Computed values

Within a learned potential, on a structure that it relaxed and DFT didn't, YZrTe2 (P-3m1) (partner: Mg(0001), face: (0 0 1)) is found to have a work of adhesion to Mg(0001) by a learned potential, on a structure that it relaxed and DFT didn't of 1.71 J/m².